Simulation summary

crystal	symmetry	system	method	Néel temperature in the mean-field approximation (linear response) [K]	Curie-Weiss temperature from linear response [K]
Mn5TeCl9	P2_12_12	transition: Néel	r²SCAN linear response	208	-231